Simulation summary

Task: estimate the r2SCAN meta-GGA result for Ca2Pd2Ge3 (Cmcm).
Answer: L* 71, CIELAB a* 2, CIE b* -1 and C* 3

Q: What does r2SCAN+rVV10 give for Hg4TeSe3 (I-42m)?
A: The crystal density is 7.98 g/cc, the signed distance to the hull of all other phases (positive above) is 24 meV atom⁻¹, the cohesive energy is 1.90 eV/atom and the electronic density of states at the Fermi level N(EF) is 0.01 per eV per atom.